Simulation summary

r²SCAN predicts that monoclinic sodium orthoantimonate (010) (space group P2/c) (terminated by Na over Na and 2 O, from the bulk band edges) has a surface ionization energy of 4.95 eV. r²SCAN+rVV10 gives orthorhombic Ti2V3P5 (space group Pmma) a volume of 14.7 Å³/atom. r²SCAN gives tetragonal MgTa2Pt9 (space group P4/mmm) a colour CIELAB (L*) of 80, a colour CIELAB (a*) of 2, a colour CIELAB (b*) of -4 and a colour CIELAB (C*) of 5. r²SCAN+rVV10 shifted to the HSE06 gap gives triclinic C26H22N4O6 (space group P-1) a refractive index at long wavelengths of 1.83, an electronic permittivity of 3.36, a refractive index at 589 nm of 1.90, a birefringence at long wavelengths of 0.364, a birefringence at 589 nm of 0.429 and an onset of direct absorption at 1 per μm of 2.69 eV. r²SCAN+rVV10 gives C14H8Cl4N2OS (space group P-1) an energy above hull of 329 meV/atom, a cohesive energy of 4.97 eV/atom and a density of 1.79 g/cm³. PBEsol+DMFT at 600 K with a fixed double counting, paramagnetic gives FePdAl2 (space group Fm-3m) (double counting: fixed, bands: pbesol, kelvin: 600) a paramagnet's gap by DMFT of 0.0 eV, a mass enhancement by DMFT of 2.49, an electronic heat capacity coefficient γ by DMFT, per formula unit of 14.5 mJ/(mol K²), a paramagnet's largest lasting local moment along one axis by DMFT of 0.86 μB and a largest instantaneous local moment along one axis by DMFT of 1.82 μB. PBEsol+DMFT predicts that Nb2MoPt (space group Fm-3m) has a largest lasting moment of a d shell in the paramagnet of 0.130 μB, a largest instantaneous moment of a d shell of 1.735 μB and a mass enhancement of the quasiparticles of 1.095. r²SCAN with HSE06 band edges gives a Ge self-interstitial in monoclinic strontium orthogermanate (space group P21/c) (in the growth that favours it most) (remark: further charges may be stable) a formation energy with Fermi level at valence band top (charge +4) of -7.00 eV, a formation energy with Fermi level at valence band top (charge +3) of -4.11 eV, a formation energy with Fermi level at valence band top (charge +2) of -2.16 eV, a formation energy with Fermi level at valence band top (charge +1) of 1.79 eV, a formation energy with Fermi level at valence band top (charge 0) of 4.54 eV and a formation energy with Fermi level at valence band top (charge -1) of 9.06 eV. r²SCANh+SOC predicts that CaMg3Bi2N6 (space group P1) has a calculated band gap of 1.61 eV. r²SCAN predicts that tetragonal MnCo2NiN (space group P4/mmm) has a formation energy of -0.11 eV/atom. r²SCAN gives TiRuGa (space group I4mm) a net magnetic moment of 0.00 μB/atom. r²SCAN+rVV10 predicts that Cu6Sn5 (001) on top of HgCdTe2 (100) [zincblende (110)] (remark: this method failed a lab check: work of separation) has a work of separation of 0.811 J/m². r²SCAN predicts that monoclinic Rh4GeAs3 (space group Pm) has an elastic constant (C44) of 86.9 GPa, an elastic constant (C55) of 90.2 GPa, an elastic constant (C66) of 81.6 GPa, an elastic constant (C15) of -0.8 GPa, an elastic constant (C25) of -0.5 GPa and an elastic constant (C35) of 3.7 GPa. EAM (force field) predicts that orthorhombic FeNi4 (space group Immm) has a lowest optical phonon at the zone centre (negative if imaginary) of 117.4 cm⁻¹. r²SCAN with HSE06 band edges predicts that antisite Zn on the Mg sublattice in cubic Mg3ZnO4 (space group Pm-3m) (in the growth that favours it most) has a formation energy with Fermi level at valence band top (charge 0) of 0.29 eV. r²SCAN gives tetragonal CaYGa2 (space group P4/mmm) an interband ε2 (0.5 eV) of 16, an interband ε2 (0.75 eV) of 23, an interband ε2 (1 eV) of 20, an interband ε2 (1.25 eV) of 20, an interband ε2 (1.5 eV) of 19 and an interband ε2 (2 eV) of 29.